First-principles data

Sc2Ga2Al [Fdd2] | r²SCAN | nearest-neighbour Ga–Al distance 2.57 Å | nearest-neighbour Sc–Ga distance 2.84 Å
AgNiGaF6 [P-31c], at 600 K | r2SCAN+U | phonon thermal conductivity in the a direction inside one 100 nm grain 1.4 W/m-K | b-axis κ_ph within one 100 nm crystallite 1.4 W/m-K | κ_L ∥ c (within one 100 nm grain) 0.62 W/m-K
CdS (000-1) covered by ScIr | r2SCAN with HSE06 band edges (remark: this method failed its lab check) | Schottky barrier height for electrons 0.92 eV | Schottky barrier height for holes 1.24 eV
Co2F5 [Cc] | HSE | computed minimum vertical gap between the valence and conduction bands 2.08 eV
Ca2MgN2 (calcium magnesium nitride) [P2_1/c] | r²SCAN | phonon cutoff frequency 597 cm^-1 | highest longitudinal-optic mode frequency at the Brillouin zone centre 597 cm^-1 | average phonon frequency 310 cm^-1 | θ_D (from mean phonon frequency) 595 K | maximum phonon gap 0 cm^-1 | zero-point energy 57.7 meV per atom
AuRhO2 (gold rhodium oxide) [P6_3/mmc] | r²SCAN | centre of the most intense infrared absorption band 585 cm^-1 | intensity of the strongest IR band 1131 km/mol | total infrared absorption intensity 1471 km/mol | highest longitudinal-optic (LO) polar mode frequency 668 cm^-1
Mg3Ta2O8 (magnesium tantalum oxide) [I4_1/a] | r²SCAN | E_form -3.05 eV per atom
Sr-La-Y-Ru compound SrLaY2Ru [P4/mmm] | r²SCAN (remark: metallic, and in good metals electrons carry most of the heat) | B/G 2.08 | compressional wave velocity 3.80 km/s | sound velocity v_T (shear mode) 2.06 km/s | mean sound velocity v_m 2.29 km/s | Debye temperature (Θ_D) 210 K | minimal lattice thermal conductivity (k_min) 0.41 W/m-K
Sr4Bi2N [I4/mmm] | r2SCAN+rVV10 | width of the energy range where the principal components of Re ε differ in sign 0.08 eV | average interband contribution to Im(ε) in the 800–2500 nm range 7.7
Mn3GaN [Pm-3m] | r²SCAN (remark: has imaginary modes) | most negative phonon frequency -21 cm^-1 | phonon cutoff frequency 584 cm^-1
Ba2Co9O14 (barium cobalt oxide) [R-3] | r2SCAN+U | net magnetization 0.36 Bohr magnetons per atom
GeSc2S4 [R3m] | HSE | computed energy band gap 0.86 eV
Ba4As9P3 [P1] | r²SCAN | highest Γ-point phonon frequency of the simulation cell 435.4 cm^-1 | energy relative to the composition-weighted average of BaP3 and BaAs3 in their P21/c forms 2.001 meV per atom
Pb4SeTeS2 [Cmmm] | SevenNet-0 (machine-learned potential) (remark: doubtful: the cell and its end members may not have kept one structure) | energy relative to the composition-weighted average of Pb4SeTe3 and Pb4SeS3 in their Cmmm forms 34.24 meV per atom
cadmium(II) sulfide (CdS) [R3m], electron transport | HSE06+SOC | thermopower S with 1e+18 carriers/cm³ at 600 K -361 μV K⁻¹ | thermopower S with 1e+19 carriers/cm³ at 600 K -176 μV K⁻¹ | thermopower S with 1e+20 carriers/cm³ at 600 K -55 μV K⁻¹
amorphous silicon barium oxynitride (Ba/(Si+Ba) = 0.13, N/(N+O) = 0.55) | r2SCAN+rVV10 (remark: a learned potential made the glass) | high-frequency dielectric constant 3.27 | static dielectric constant κ 8.54
Zn3BeSe4 (zinc beryllium selenide) [P-43m], Sb on the Se site | r2SCAN, against HSE06's band edges | energy of the defect's acceptor level (E_VBM = 0) 1.30 eV | distance of the deepest charge transition level from the closer band edge 1.30 eV
Ba-Mg-Pd-Al compound BaMgPd2Al2 [P-3m1] | HSE | frequency of the lowest Γ-point optical mode (negative values denote imaginary frequencies) 66.46 cm^-1
Ba4AgAuO6 (barium silver gold oxide) [Cmcm] | r²SCAN | elastic constant C11 190 GPa | elastic constant C12 62.7 GPa | elastic constant C13 56.7 GPa | elastic constant C22 107 GPa | elastic constant C23 50.6 GPa | elastic constant C33 102 GPa
A15 Zr3Hg | r²SCAN | modulus of rigidity (G) 63.4 GPa | Young's modulus 160 GPa | Poisson's ratio σ 0.26 | mass density 9.04 g/cm³ | inverse volume compressibility 110 GPa | A_U 0.25
alpha-diplutonium trioxide | r²SCAN | average electron effective mass 4.30 m0
La2Rh2H5 [Imma] | r²SCAN | Drude plasma energy ħΩ_p 4.83 eV | Fermi velocity v_F (rms) 5.68 ×10⁵ m/s | figure of merit ρ_0λ 12.6 ×10⁻¹⁶ Ω m² | smallest principal plasma frequency 4.70 eV | ħω_p (max) 4.92 eV | ρλ along the most favorable axis 12.0 ×10⁻¹⁶ Ω m²
Ba-Au-Ga-Sn compound Ba2Au4GaSn3 [P-4m2] | r²SCAN | mass density 9.67 g/cm³
V4Cr2Ge3C3 [C2/c] | r²SCAN | volume 11.7 A^3/atom